Task: estimate the r2SCAN result for YV4Fe8 (space group I4/mmm).
Answer: mean net atomic charge of Y from Bader analysis 1.64 e, mean net atomic charge of V from Bader analysis 0.65 e and mean net atomic charge of Fe from Bader analysis -0.53 e

Q: What does HSE06 give for Ba2PuAmO6 (space group Fm-3m, cubic)?
A: The calculated minimum direct band gap is 2.55 eV.

Q: What does r2SCAN give for Ta3Pt (space group Pm-3n, cubic)?
A: The Vzz at the Ta nucleus is 10.1 ×10²¹ V/m², the tantalum electric field gradient (EFG) asymmetry parameter is 0.00, the magnitude of the Ta quadrupole coupling constant is 775 MHz, the max. NQR freq. (Ta) is 166 MHz and the Vzz at the Pt nucleus is 0.00 ×10²¹ V/m².

Task: estimate the HSE06 with spin–orbit coupling result for MgZnSi2As4 (space group I-4).
Answer: electrical conductivity per relaxation time σ/τ of the undoped material at 900 K 9.5e-05 ×10¹⁸ per Ω m s

Q: What does r2SCAN give for Nb3NiSi2 (space group Pmm2)?
A: The mass density is 7.24 g cm⁻³, the E_compound − E_competing phases is 99 meV per atom, the E_coh is 6.16 eV/atom and the DOS at EF is 0.38 per eV per atom.

Task: estimate the r2SCAN result for TiRhCuAl (space group F-43m).
Answer: volume 13.8 Å3/atom

Q: What does r2SCAN+rVV10 give for C3H6N14O2 (space group P-1, triclinic)?
A: The energy separation ΔE to the next valence band is 0.01 eV.

Q: What does HSE06 give for CsPmSnS3 (space group P2_1/m, monoclinic) (remark: 4f levels left out)?
A: The calculated minimum direct band gap is 1.82 eV, the bandgap calculated with spin–orbit coupling (SOC) is 1.73 eV and the calculated smallest direct gap including spin–orbit coupling (SOC) is 1.80 eV.

Q: What does r2SCAN+rVV10 give for Ag3AsS4(010) on ZrS2(0001)?
A: The work of separation W_sep is 0.25 J/m2, the shortest film–substrate distance is 2.90 Å and the interfacial dipole shift is 0.30 eV.

Q: What does r2SCAN give for IrPtB (space group P2_1/m, monoclinic)?
A: The Ir 5d partial density of states at the Fermi level per eV per Ir atom is 0.47, the Pt 5d partial density of states at the Fermi level per eV per Pt atom is 0.36 and the B 2p partial density of states at the Fermi level per eV per B atom is 0.10.

Q: What does HSE06 with spin–orbit coupling give for positive charge carriers (holes) in normal spinel MgGa2O4?
A: The maximum PF/τ at room temperature is 47 ×10¹⁰ W/(m K² s), the maximum PF/τ at 600 K is 61 ×10¹⁰ W/(m K² s) and the maximum PF/τ at 900 K is 64 ×10¹⁰ W/(m K² s).

Q: What does r2SCAN+rVV10 give for C12H12ClNO5 (space group P21)?
A: The mean net atomic charge of C from Bader analysis is 0.48 e, the mean net atomic charge of H from Bader analysis is 0.16 e, the mean net atomic charge of O from Bader analysis is -1.19 e, the mean net atomic charge of N from Bader analysis is -1.35 e and the mean net atomic charge of Cl from Bader analysis is -0.25 e.

Task: estimate the r2SCAN+rVV10 result for SrSc2Te4 (space group Pnma, orthorhombic).
Answer: scandium 3d occupation number per atom 1.7, tellurium 5s occupation number per atom 1.8, mean energy of the filled tellurium 5s states measured from the valence band edge -10.81 eV, tellurium 5p occupation number per atom 4.9 and mean energy of the filled tellurium 5p states measured from the valence band edge -2.41 eV

Task: estimate the r2SCAN result for SrSnSiO5 (space group C2/c, monoclinic).
Answer: dω_max/dP 6.5 cm-1/GPa, mode Grüneisen parameter of the highest-frequency phonon 0.86, lowest mode Grüneisen parameter γi, excluding modes below 50 cm-1 -2.5 and bulk modulus B 124 GPa

Task: estimate the r2SCAN result for Hg2SiTe4 (space group I-42m, tetragonal).
Answer: calculated minimum direct band gap 1.029 eV

Task: estimate the r2SCAN result for SrRuPdSn2 (space group P4/nmm, tetragonal).
Answer: N(EF) including spin-orbit coupling 0.54 per eV per atom